| Compound | Space group | Method | Remark | Total magnetization per formula unit [μ_B] |
|---|---|---|---|---|
| rutile tin dioxide | - | r²SCAN+U | - | 0.00 |
| Ge₂SnV | P-4m2 | LDA | another spin order may be lower | 0.79 |
| BiMgNbO₆ | P-42₁m | r²SCAN | - | 0.00 |
| AlCr₄PdS₈ | I-4m2 | r²SCAN | - | 0.00 |
| hauerite (MnS2) | Pa-3 | BEEF-vdW | in its own antiferromagnetic order | 0.00 |
| BiOY₂ | P4/nmm | r²SCAN | - | 0.00 |
| AgAsFeO₄ | I-4 | HSE | another spin order may be lower | 4.00 |
| AuBi₂O₆Ru | R3 | r²SCAN | another spin order may be lower | 3.0 |